{"compound": "tetragonal CaCm2S4", "space_group": "I-42d", "method": "r²SCAN", "mean electron mass [electron masses]": 1.10}
{"compound": "Cu3Ag", "space_group": "C2/m", "method": "r²SCAN", "resistivity times mean free path along worst axis [×10⁻¹⁶ Ω m²]": 9.09}
{"compound": "4H-SiC channel with an amorphous Zr0.8Sm0.2O1.38N0.35 dielectric", "method": "r2SCAN with hybrid band edges", "remark": "a learned potential made the glass; this method failed a lab check: barrier for electrons; 4f levels left out", "electron barrier [eV]": -0.176}
{"compound": "SrMg2WN4", "space_group": "Pmn21", "system": "at 600 K", "method": "r²SCAN", "cubic forces at classical thermal displacements percent of harmonic": 21, "four phonon percent of heat carrying phonons scattering": 7, "tunnelling percent of conductivity": 8}
{"compound": "rhombohedral ZnSiN2", "space_group": "R-3m", "method": "HSE06", "lowest optical phonon at the zone centre (negative if imaginary) [cm⁻¹]": 114.5}
{"compound": "orthorhombic CuSc2Sb", "space_group": "Amm2", "method": "r²SCAN", "states at the Fermi level per eV per atom of its element (Sc 3d)": 1.07, "states at the Fermi level per eV per atom of its element (Cu 3d)": 0.12, "states at the Fermi level per eV per atom of its element (Sb 5s)": 0.006, "states at the Fermi level per eV per atom of its element (Sb 5p)": 0.065}
{"compound": "monoclinic UBiRb2Te4", "space_group": "P2/m", "method": "r2SCAN+rVV10", "net moment [μB per atom]": 0.00}
{"compound": "monoclinic InBiSr2O6", "space_group": "P21/c", "method": "r2SCAN + spin-orbit coupling", "undoped conductivity over relaxation time (900 K) [×10¹⁸ per Ω m s]": 0.00099}
{"compound": "orthorhombic CuBa2O3", "space_group": "Immm", "method": "PBEsol+DMFT", "largest lasting moment of a d shell in the paramagnet [μB]": 0.050, "largest instantaneous moment of a d shell [μB]": 0.689, "mass enhancement of the quasiparticles": 1.196}
{"compound": "triclinic WTeSe3Br", "space_group": "P-1", "method": "r2SCAN+rVV10", "energy of formation [eV per atom]": -0.35}
{"compound": "orthorhombic PtPr", "space_group": "Pnma", "method": "optB86b-vdW", "volume [Å³ per atom]": 24.2}
{"compound": "cubic AlLa3O", "space_group": "Pm-3m", "method": "r²SCAN", "shear modulus [GPa]": 41, "Young's modulus [GPa]": 103}
{"compound": "tetragonal FeSrBa2O6", "space_group": "I4/m", "system": "(1 0 0) surface plane, 5.9 Å thick film", "method": "HSE06", "remark": "doubtful: it includes the strain energy of another functional's geometry", "surface energy [J/m²]": 0.85}
{"compound": "Bi25GaO39", "space_group": "P1", "system": "Ni on Ga's site", "method": "r2SCAN with HSE06 band edges", "transition level below conduction band (+3/+2) [eV]": 3.29, "transition level above valence band (+2/+1) [eV]": 0.69, "transition level below conduction band (+2/+1) [eV]": 2.74, "transition level above valence band (+1/0) [eV]": 0.84, "transition level below conduction band (+1/0) [eV]": 2.59}
{"compound": "orthorhombic CuSc2", "space_group": "Pnma", "method": "r²SCAN", "bulk modulus [GPa]": 78}
{"compound": "orthorhombic Au2IrCa5", "space_group": "Pbam", "method": "r²SCAN", "interband ε2 (0.5 eV)": 62, "interband ε2 (0.75 eV)": 46, "interband ε2 (1 eV)": 34, "interband ε2 (1.25 eV)": 25, "interband ε2 (1.5 eV)": 17, "interband ε2 (2 eV)": 12}
{"compound": "orthorhombic Sn5MgCa2", "space_group": "Pbam", "method": "r²SCAN", "unscreened plasma energy of free electrons [eV]": 4.60, "least unscreened plasma energy over polarisations [eV]": 4.40, "lowest plasmon [eV]": 13.06, "plasmonic quality −ε1/ε2 at 633 nm": 1.4, "sunlight absorbed by an opaque piece [%]": 20, "daylight through a 10 nm film [%]": 21}
{"compound": "alpha-quartz GeO2", "space_group": "P3121", "observed": "bulk modulus 39.1 GPa (α-quartz)", "method": "r²SCAN", "gap slope with pressure [meV/GPa]": 40.8, "calculated gap slope with log volume [eV]": -1.65, "calculated least direct gap slope with log volume [eV]": -1.02, "hydrostatic bulk modulus [GPa]": 40.3}
{"compound": "tetragonal Cu2Ni", "space_group": "I4/mmm", "system": "under uniaxial strain of -0.8% in the [110] direction", "method": "PET-OMAD-S (machine-learned potential)", "lowest optical phonon at the zone centre (negative if imaginary) [cm⁻¹]": 153.3}
{"compound": "YFeTeO6", "space_group": "P-31c", "method": "HSE06", "sizes of the largest moments within atomic spheres (Fe) [μB]": 4.06}
{"compound": "monoclinic Na2Cs2B10O17", "space_group": "C2/c", "method": "r²SCAN", "electron mass (at 14° from the normal to the ab plane) [m_e]": 0.59, "electron mass (along b) [m_e]": 0.65, "electron mass (at 14° from a) [m_e]": 0.67}
{"compound": "NaBaBi", "space_group": "P-62m", "method": "r2SCAN+rVV10", "electron density of states mass [m_e]": 0.12, "effective density of conduction states at 300 K [per cm³]": 1.1e+18, "distance to the next conduction band [eV]": 0.15, "hole mass [m_e]": 0.31, "hole density of states mass [m_e]": 0.42, "effective density of valence states at 300 K [per cm³]": 6.9e+18}
{"compound": "RhSbP", "space_group": "P21/c", "system": "(010) surface, ending in SbP over Rh, from the bulk band edges", "method": "HSE06", "surface ionization energy [eV]": 5.40}
{"compound": "tetragonal AlGaMgTe4", "space_group": "I-4", "method": "r²SCAN", "volume [Å³ per atom]": 32.8}
{"compound": "cubic CsPN2", "space_group": "Fd-3m", "method": "PET-OMat-S (machine-learned potential)", "energy of formation [eV per atom]": -0.39}
{"compound": "hexagonal Ga2Au3LuO6", "space_group": "P63/mcm", "method": "r²SCAN", "volume [Å³ per atom]": 13.1}
{"compound": "orthorhombic InAgCu4", "space_group": "Cmmm", "method": "r²SCAN", "bulk modulus [GPa]": 127}
{"compound": "triclinic Mn3Se4O12", "space_group": "P-1", "method": "r2SCAN+U+rVV10", "electron mass (at 4° from [1−11]) [m_e]": 2.6, "electron mass (at 21° from [10−1]) [m_e]": 5.3, "electron mass (at 3° from b) [m_e]": 20}
{"compound": "triclinic C14H20CoN10O8", "space_group": "P-1", "method": "r2SCAN+rVV10", "elastic constant (C44) [GPa]": 22.3, "elastic constant (C55) [GPa]": 7.3, "elastic constant (C66) [GPa]": 2.7, "elastic constant (C14) [GPa]": -2.9, "elastic constant (C15) [GPa]": -4.2, "elastic constant (C16) [GPa]": 3.9}
{"compound": "rhombohedral Co3FeSc2", "space_group": "R-3m", "method": "r²SCAN", "shear modulus [GPa]": 42.3, "Young's modulus [GPa]": 115, "Poisson ratio": 0.36, "density [g/cm³]": 6.42, "hydrostatic bulk modulus [GPa]": 138, "universal anisotropy index": 2.6}
{"compound": "triclinic Ge7Si25", "space_group": "P1", "system": "electrons", "method": "r2SCAN + spin-orbit coupling", "remark": "The undoped crystal's own electrons and holes change the coefficient by 10 μV/K or more up to 10¹⁹ per cm³ at 900 K, and the second set's often at heavier doping and lower temperature too. Those values hang on the gap, and on giving electrons and holes the same relaxation time. r2SCAN usually makes a gap too narrow. HSE06 gives these bands a gap of 1.04 eV", "highest power factor over relaxation time (300 K) [×10¹⁰ W/(m K² s)]": 16, "highest power factor over relaxation time (600 K) [×10¹⁰ W/(m K² s)]": 41, "highest power factor over relaxation time (900 K) [×10¹⁰ W/(m K² s)]": 68}
{"compound": "rutile NbO2", "system": "external pressure of 2.5 GPa", "method": "HSE06", "lowest optical phonon at the zone centre (negative if imaginary) [cm⁻¹]": 65.10}